tetragonal zinc diphosphide [I41/amd] | hybrid DFT (HSE06) | total spin moment per formula unit: 0.00 μB
tetragonal CuAlGe2P4 [I-4] | DFT (r2SCAN) | total spin moment: 0.00 μB/formula unit
rhombohedral Fr2LiCr3F12 [R-3m] | r2SCAN+U | net magnetic moment: 9.0 μB/formula unit
Li2Bi2O5 [C2/m] | DFT (r2SCAN) | magnetic moment per formula unit: 0.00 μB
1T-chromium ditelluride [P-3m1] | rev-vdW-DF2 | total spin moment per formula unit: 2.42 μB
tetragonal tantalum dioxide [P-421m] | r2SCAN+rVV10 | net magnetic moment per formula unit: 0.00 μB
WNi4 [R-3m] | DFT (r2SCAN) (remark: another spin order may be lower) | magnetic moment per formula unit: 2.48 μB
tetragonal Cs2AgBr4 [I4/mmm] | vdW-DF3-opt2 | magnetic moment: 0.00 μB/formula unit
monoclinic Na2Cu2TeO6 [C2/m] | revPBE+D3(BJ) | net moment per formula unit: 0.00 μB
tetragonal Ba2MnO2Cl2 [I4/mmm] | DFT-LDA (remark: not the ground state) | total magnetic moment: 4.64 μB/formula unit
Sc4WMn5 [P4/mmm] | DFT (r2SCAN) (remark: doubtful; another spin order may be lower) | magnetic moment: 13.76 μB per formula unit
cubic Ba12Cu6Al [Im-3] | DFT (r2SCAN) | magnetic moment per formula unit: 1.31 μB
orthorhombic CaAuSn [Imm2] | DFT (r2SCAN) | net moment per formula unit: 0.00 μB
rhombohedral CrSiS3 [R-3] | r2SCAN+rVV10 (remark: not the ground state) | net moment per formula unit: 3.0 μB
tetragonal Sr2RuSnO6 [P4/mbm] | DFT (PBE) (remark: another spin order may be lower) | magnetic moment per formula unit: 1.96 μB
trigonal KCu3Se2 [P-3m1] | r2SCAN+rVV10 | magnetic moment: 0.00 μB/formula unit